DFT results

r2SCAN+rVV10 and r2SCAN predicts that orthorhombic barium aluminum sulfide (space group No. 66) has a frequency ω of the strongest infrared-active mode of 399 cm^-1, an infrared intensity I_IR of the strongest IR-active phonon of 985 km/mol, a sum of IR intensities of 2691 km/mol and a largest ω_LO among the polar modes of 515 cm^-1.
r2SCAN+U and HSE06 predicts that monoclinic Rb4K2Fe2O5 (space group No. 12) has a frequency ω of the strongest infrared-active mode of 585 cm^-1, an infrared intensity I_IR of the strongest IR-active phonon of 1192 km/mol, a sum of IR intensities of 4172 km/mol and a largest ω_LO among the polar modes of 706 cm^-1.